formula & method & remark & work of separation [J/m2] & W$_{ad}$ (capped at 2γ_metal) [J/m2] & Young's contact angle [degrees] & expt. \\
\hline
Ag(111)/4H-structured SiC(11$\bar{2}$0) & r2SCAN+rVV10 & this method failed its lab check & 1.79 & 1.79 & 64 & Ag on SiC: work of adhesion 0.31 J/m² (ceramic, 1283 K, liquid metal with 4.8 at% Si, reaction-bonded SiC, sessile drop contact angle) \\